| crystal | space group | functional | result |
|---|---|---|---|
| Ba2Sr2BiSbO | I4mm, no. 107 | r2SCAN+rVV10 shifted to the HSE06 gap | refractive index extrapolated to infinite wavelength 2.84; ion-clamped dielectric constant 8.07; refractive index at 589 nm 3.24; Δn(λ → ∞) 0.174; birefringence Δn at 589 nm 0.056; direct absorption onset at α = 1 μm⁻¹ 1.03 eV |
| KCuSc2S4 | Cmcm, no. 63 | r2SCAN shifted to the HSE06 gap | refractive index extrapolated to infinite wavelength 2.56; ion-clamped dielectric constant 6.57; refractive index at 589 nm 2.88; Δn(λ → ∞) 0.189; birefringence Δn at 589 nm 0.206; direct absorption onset at α = 1 μm⁻¹ 2.08 eV |
| PuBr3·6H2O | P2/c, no. 13 | r2SCAN+rVV10 shifted to the HSE06 gap | refractive index extrapolated to infinite wavelength 1.61; ion-clamped dielectric constant 2.58; refractive index at 589 nm 1.62; Δn(λ → ∞) 0.013; birefringence Δn at 589 nm 0.014; constringence 58 |
| BaZn2V2O8 | P-3 | r2SCAN shifted to the HSE06 gap | refractive index extrapolated to infinite wavelength 1.83; ion-clamped dielectric constant 3.36; refractive index at 589 nm 1.88; Δn(λ → ∞) 0.037; birefringence Δn at 589 nm 0.039; constringence 28 |
| MnH2Br6 | C2/c | r2SCAN+U+rVV10 shifted to the HSE06 gap | refractive index extrapolated to infinite wavelength 2.55; ion-clamped dielectric constant 6.53; refractive index at 589 nm 1.93; Δn(λ → ∞) 0.429; birefringence Δn at 589 nm 0.390; direct absorption onset at α = 1 μm⁻¹ 0.90 eV |
| AgCuF5 | P-1, no. 2 | r2SCAN shifted to the HSE06 gap | refractive index extrapolated to infinite wavelength 2.36; ion-clamped dielectric constant 5.56; refractive index at 589 nm 3.56; Δn(λ → ∞) 1.036; birefringence Δn at 589 nm 2.959; direct absorption onset at α = 1 μm⁻¹ 2.15 eV |
| disilicon hexaiodide (SiI3) | R-3, no. 148 | r2SCAN+rVV10 shifted to the HSE06 gap | refractive index extrapolated to infinite wavelength 2.09; ion-clamped dielectric constant 4.38; refractive index at 589 nm 2.18; Δn(λ → ∞) 0.193; birefringence Δn at 589 nm 0.215; constringence 17 |
| LiAlCl4 | P21/c | r2SCAN shifted to the HSE06 gap | refractive index extrapolated to infinite wavelength 1.63; ion-clamped dielectric constant 2.66; refractive index at 589 nm 1.65; Δn(λ → ∞) 0.020; birefringence Δn at 589 nm 0.021; constringence 52 |
| Hf2Pd2AlBi | I-42d, no. 122 | r2SCAN shifted to the HSE06 gap | refractive index extrapolated to infinite wavelength 4.41; ion-clamped dielectric constant 19.5; refractive index at 589 nm 5.16; Δn(λ → ∞) 0.045; birefringence Δn at 589 nm 0.507; direct absorption onset at α = 1 μm⁻¹ 1.02 eV |
| caesium hexafluoromanganate(IV) (Cs2MnF6) | Fm-3m, no. 225 | r2SCAN+U shifted to the HSE06 gap | refractive index extrapolated to infinite wavelength 1.53; ion-clamped dielectric constant 2.34; refractive index at 589 nm 1.54; constringence 49; direct absorption onset at α = 1 μm⁻¹ 6.29 eV; calculated energy difference ΔE (absorption onset minus band gap) 0.72 eV |
| NaScSeS | R3m | r2SCAN shifted to the HSE06 gap | refractive index extrapolated to infinite wavelength 2.40; ion-clamped dielectric constant 5.74; refractive index at 589 nm 2.57; Δn(λ → ∞) 0.184; birefringence Δn at 589 nm 0.265; direct absorption onset at α = 1 μm⁻¹ 3.22 eV |
| CsLiZnTe2 | I-4m2, no. 119 | r2SCAN+rVV10 shifted to the HSE06 gap | refractive index extrapolated to infinite wavelength 2.38; ion-clamped dielectric constant 5.69; refractive index at 589 nm 2.58; Δn(λ → ∞) 0.051; birefringence Δn at 589 nm 0.079; direct absorption onset at α = 1 μm⁻¹ 2.57 eV |